Task: estimate the HISS result for ScCuOS(11-20) (R-3m, no. 166) (9.0-Å-thick slab).
Answer: surface ionisation energy 5.91 eV